When CdZn₃O₄ (R3̄m, rhombohedral) is calculated with r²SCAN, the VRH shear modulus G is 64.17 GPa, the aggregate Young's modulus Y (VRH) is 172.0 GPa, the elastic stiffness c11 is 267.5 GPa, the elastic stiffness c12 is 141.6 GPa and the elastic stiffness c13 is 125.4 GPa.
When HfZr₇C₄As (R3m, rhombohedral) is calculated with MACE-MPA-0 (machine-learned potential), the VRH shear modulus G is 55.79 GPa, the aggregate Young's modulus Y (VRH) is 142.9 GPa, the elastic stiffness c11 is 243.5 GPa, the elastic stiffness c12 is 79.81 GPa, the elastic stiffness c13 is 62.17 GPa and the elastic stiffness c33 is 132.1 GPa.
When ScAgNiGa (P63mc) is calculated with PET-OMat-S (machine-learned potential), the VRH shear modulus G is 38.91 GPa, the aggregate Young's modulus Y (VRH) is 103.8 GPa, the elastic stiffness c11 is 165.8 GPa, the elastic stiffness c12 is 97.85 GPa, the elastic stiffness c13 is 64.80 GPa and the elastic stiffness c33 is 155.9 GPa.
When BaSrLi₂P₂ (P3̄m1, trigonal) is calculated with MACE-MPA-0 (machine-learned potential), the VRH shear modulus G is 28.40 GPa, the aggregate Young's modulus Y (VRH) is 70.66 GPa, the elastic stiffness c11 is 92.11 GPa, the elastic stiffness c12 is 28.63 GPa, the elastic stiffness c13 is 27.75 GPa and the elastic stiffness c33 is 66.52 GPa.
We ran PET-OMat-S (machine-learned potential) on Sr₂AuP (Fm3̄m, cubic) and found that its VRH shear modulus G is 22.58 GPa, its aggregate Young's modulus Y (VRH) is 57.71 GPa, its elastic stiffness c11 is 95.57 GPa, its elastic stiffness c12 is 17.15 GPa, its elastic stiffness c44 is 15.34 GPa and its Hill-averaged Poisson ratio is 0.278.
We ran PET-OMat-S (machine-learned potential) on ZrTi2CdIn2 (I4/mmm) and found that its VRH shear modulus G is 41.01 GPa, its aggregate Young's modulus Y (VRH) is 106.7 GPa, its elastic stiffness c11 is 125.1 GPa, its elastic stiffness c12 is 68.73 GPa, its elastic stiffness c13 is 75.20 GPa and its elastic stiffness c33 is 115.3 GPa.
When SnGe₅Se₁₂ (C2, monoclinic) is calculated with PET-OMat-S+D3(BJ) (machine-learned potential), the VRH shear modulus G is 10.40 GPa, the aggregate Young's modulus Y (VRH) is 26.22 GPa, the frequency of the highest optical mode at Γ in the computed cell is 311.6 1/cm, the alloy formation enthalpy from the Fdd2 parent compounds GeSe₂ and SnSe₂ is -3.403 meV atom⁻¹, the Hill-averaged Poisson ratio is 0.261 and the polycrystalline longitudinal elastic wave velocity v_l is 2.681 km s⁻¹.
When AlGa3S4Br4 (Cm) is calculated with rVV10, the VRH shear modulus G is 14.33 GPa, the aggregate Young's modulus Y (VRH) is 35.59 GPa and the Hill-averaged Poisson ratio is 0.242.
We ran MACE-MPA-0 (machine-learned potential) on Mg₂Hg₃SSe₄ (R3m, rhombohedral) and found that its VRH shear modulus G is 13.85 GPa, its aggregate Young's modulus Y (VRH) is 37.44 GPa, its elastic stiffness c11 is 66.47 GPa, its elastic stiffness c12 is 33.13 GPa, its elastic stiffness c13 is 27.30 GPa and its elastic stiffness c33 is 69.26 GPa.
When FrK₂AgAu₂Sb₂ (C2/m, monoclinic) is calculated with PET-MAD-S 1.6+D3(BJ) (machine-learned potential), the VRH shear modulus G is 11.11 GPa, the aggregate Young's modulus Y (VRH) is 28.78 GPa, the Hill-averaged Poisson ratio is 0.295, the polycrystalline longitudinal elastic wave velocity v_l is 2.378 km s⁻¹, the transverse wave speed c_T in a polycrystalline solid is 1.282 km s⁻¹ and the Debye temperature from elastic constants is 134.0 K.
When InGa₂ (I4/mmm, tetragonal) is calculated with MACE-MPA-0 (machine-learned potential) (remark: doubtful: it relaxed to a cell whose proportions differ from the given one's by over 8%), the VRH shear modulus G is 5.28 GPa, the aggregate Young's modulus Y (VRH) is 15.24 GPa, the elastic stiffness c11 is 53.60 GPa, the elastic stiffness c12 is 45.64 GPa, the elastic stiffness c13 is 42.92 GPa and the elastic stiffness c33 is 45.45 GPa.
We ran rVV10 on Ti2MoWS2Te6 (Cm) and found that its VRH shear modulus G is 20.11 GPa, its aggregate Young's modulus Y (VRH) is 51.41 GPa, its frequency of the highest optical mode at Γ in the computed cell is 333.2 1/cm, its alloy formation enthalpy from the P3m1 parent compounds TiMoSTe₃ and TiWSTe₃ is -0.668 meV atom⁻¹ and its Hill-averaged Poisson ratio is 0.278.
We ran PET-OMat-S+D3(BJ) (machine-learned potential) on Rb₄CsI₅ (Immm, orthorhombic) and found that its VRH shear modulus G is 4.80 GPa, its aggregate Young's modulus Y (VRH) is 12.56 GPa, its Hill-averaged Poisson ratio is 0.309, its polycrystalline longitudinal elastic wave velocity v_l is 2.188 km s⁻¹, its transverse wave speed c_T in a polycrystalline solid is 1.149 km s⁻¹ and its Debye temperature from elastic constants is 103.4 K.
When MnFe₂B₄ (Immm, orthorhombic) is calculated with MACE-MPA-0 (machine-learned potential), the VRH shear modulus G is 194.4 GPa, the aggregate Young's modulus Y (VRH) is 463.5 GPa, the Hill-averaged Poisson ratio is 0.192, the polycrystalline longitudinal elastic wave velocity v_l is 8.676 km s⁻¹, the transverse wave speed c_T in a polycrystalline solid is 5.355 km s⁻¹ and the Debye temperature from elastic constants is 904.8 K.
We ran PET-OMat-S (machine-learned potential) on Hf₃Ta₂AlC₂ (P3m1, trigonal) (remark: doubtful: the cell is unstable against strain in DFT) and found that its VRH shear modulus G is 67.09 GPa, its aggregate Young's modulus Y (VRH) is 174.7 GPa, its elastic stiffness c11 is 255.3 GPa, its elastic stiffness c12 is 101.9 GPa, its elastic stiffness c13 is 85.92 GPa and its elastic stiffness c33 is 266.7 GPa.
When Ni₂GaSiGe₂ (P1, triclinic) is calculated with PET-OMat-S (machine-learned potential), the VRH shear modulus G is 63.67 GPa, the aggregate Young's modulus Y (VRH) is 163.2 GPa, the frequency of the highest optical mode at Γ in the computed cell is 323.7 1/cm, the Hill-averaged Poisson ratio is 0.281, the polycrystalline longitudinal elastic wave velocity v_l is 5.502 km s⁻¹ and the transverse wave speed c_T in a polycrystalline solid is 3.034 km s⁻¹.
We ran SevenNet-0 (machine-learned potential) on ZrCuGa (P6̄m2, hexagonal) (remark: doubtful: it relaxed to a cell whose proportions differ from the given one's by over 8%) and found that its VRH shear modulus G is 36.22 GPa, its aggregate Young's modulus Y (VRH) is 98.95 GPa, its elastic stiffness c11 is 198.9 GPa, its elastic stiffness c12 is 109.7 GPa, its elastic stiffness c13 is 108.2 GPa and its elastic stiffness c33 is 117.7 GPa.
We ran MACE-MPA-0 (machine-learned potential) on Cu₂SiSe₃ (Cmc2₁, orthorhombic) and found that its VRH shear modulus G is 22.85 GPa, its aggregate Young's modulus Y (VRH) is 60.81 GPa, its Hill-averaged Poisson ratio is 0.330, its polycrystalline longitudinal elastic wave velocity v_l is 4.210 km s⁻¹, its transverse wave speed c_T in a polycrystalline solid is 2.119 km s⁻¹ and its Debye temperature from elastic constants is 255.1 K.
When Cu₅Si (C2/m, monoclinic) is calculated with PET-MAD-S 1.6 (machine-learned potential), the VRH shear modulus G is 55.81 GPa, the aggregate Young's modulus Y (VRH) is 147.8 GPa, the Hill-averaged Poisson ratio is 0.324, the polycrystalline longitudinal elastic wave velocity v_l is 5.092 km s⁻¹, the transverse wave speed c_T in a polycrystalline solid is 2.597 km s⁻¹ and the Debye temperature from elastic constants is 383.1 K.
We ran PET-OMat-S+D3(BJ) (machine-learned potential) on RbVN₂ (Fd3̄m, cubic) and found that its VRH shear modulus G is 34.98 GPa, its aggregate Young's modulus Y (VRH) is 94.81 GPa, its elastic stiffness c11 is 136.3 GPa, its elastic stiffness c12 is 95.59 GPa, its elastic stiffness c44 is 50.25 GPa and its Hill-averaged Poisson ratio is 0.355.
When TiNbPtAl₃ (Amm2, orthorhombic) is calculated with PET-OMat-S (machine-learned potential), the VRH shear modulus G is 74.56 GPa, the aggregate Young's modulus Y (VRH) is 189.9 GPa, the Hill-averaged Poisson ratio is 0.274, the polycrystalline longitudinal elastic wave velocity v_l is 5.734 km s⁻¹, the transverse wave speed c_T in a polycrystalline solid is 3.200 km s⁻¹ and the Debye temperature from elastic constants is 422.3 K.
We ran EAM (force field) on Co₂PdCu₂ (C2/m, monoclinic) and found that its VRH shear modulus G is 45.65 GPa, its aggregate Young's modulus Y (VRH) is 123.1 GPa, its Hill-averaged Poisson ratio is 0.348, its polycrystalline longitudinal elastic wave velocity v_l is 4.540 km s⁻¹, its transverse wave speed c_T in a polycrystalline solid is 2.191 km s⁻¹ and its Debye temperature from elastic constants is 317.9 K.
When Sc₄TiSe₃ (Cmmm, orthorhombic) is calculated with PET-OMat-S (machine-learned potential) (remark: not the ground state), the VRH shear modulus G is 25.05 GPa, the aggregate Young's modulus Y (VRH) is 67.29 GPa, the Hill-averaged Poisson ratio is 0.343, the polycrystalline longitudinal elastic wave velocity v_l is 4.823 km s⁻¹, the transverse wave speed c_T in a polycrystalline solid is 2.356 km s⁻¹ and the Debye temperature from elastic constants is 283.9 K.
When Hf₂Co₃Si (P6₃/mmc, hexagonal) is calculated with MACE-MPA-0 (machine-learned potential), the VRH shear modulus G is 82.42 GPa, the aggregate Young's modulus Y (VRH) is 215.7 GPa, the elastic stiffness c11 is 313.2 GPa, the elastic stiffness c12 is 106.4 GPa, the elastic stiffness c13 is 129.1 GPa and the elastic stiffness c33 is 340.3 GPa.
We ran PBEsol on GaAlAsBi (Pmc2₁, orthorhombic) and found that its VRH shear modulus G is 27.43 GPa, its aggregate Young's modulus Y (VRH) is 70.24 GPa, its Hill-averaged Poisson ratio is 0.280, its polycrystalline longitudinal elastic wave velocity v_l is 3.919 km s⁻¹, its transverse wave speed c_T in a polycrystalline solid is 2.165 km s⁻¹ and its Debye temperature from elastic constants is 239.4 K.
We ran EAM (force field) on Pt₃Ni₅ (P4/mmm, tetragonal) and found that its VRH shear modulus G is 57.48 GPa, its aggregate Young's modulus Y (VRH) is 157.0 GPa, its elastic stiffness c11 is 287.9 GPa, its elastic stiffness c12 is 139.4 GPa, its elastic stiffness c13 is 176.2 GPa and its elastic stiffness c33 is 208.0 GPa.
When Ba₂Ti₃MnAs₄O₂ (Fmmm, orthorhombic) is calculated with PET-OMat-S (machine-learned potential), the VRH shear modulus G is 33.77 GPa, the aggregate Young's modulus Y (VRH) is 85.63 GPa, the frequency of the highest optical mode at Γ in the computed cell is 493.1 1/cm, the Hill-averaged Poisson ratio is 0.268, the polycrystalline longitudinal elastic wave velocity v_l is 4.419 km s⁻¹ and the transverse wave speed c_T in a polycrystalline solid is 2.488 km s⁻¹.
We ran PBEsol on Ga₇P₄N₃ (R3m, rhombohedral) and found that its VRH shear modulus G is 54.77 GPa, its aggregate Young's modulus Y (VRH) is 140.1 GPa, its elastic stiffness c11 is 175.8 GPa, its elastic stiffness c12 is 68.84 GPa, its elastic stiffness c13 is 57.46 GPa and its elastic stiffness c33 is 234.2 GPa.
When Ga₄GeSb₂Te (I4̄2m, tetragonal) is calculated with HISS+SOC, the VRH shear modulus G is 37.99 GPa, the aggregate Young's modulus Y (VRH) is 93.48 GPa, the elastic stiffness c11 is 93.62 GPa, the elastic stiffness c12 is 40.00 GPa, the elastic stiffness c13 is 39.36 GPa and the elastic stiffness c33 is 95.29 GPa.
When Ru₅Ni₂Ge₄ (P3m1, trigonal) is calculated with MACE-MPA-0 (machine-learned potential), the VRH shear modulus G is 38.96 GPa, the aggregate Young's modulus Y (VRH) is 110.2 GPa, the elastic stiffness c11 is 297.1 GPa, the elastic stiffness c12 is 216.6 GPa, the elastic stiffness c13 is 161.4 GPa and the elastic stiffness c33 is 280.6 GPa.